Calculations on CdPb4S3Se2 in I4mm, #107 with r2SCAN yield a conventional cell volume of 533.5 Å³ and a number of formula units Z of 2.